Hg (R-3m, hexagonal axes, 3 atoms per cell, solid, below melting point) was studied experimentally, and its unit cell volume equals 69.57 Å³.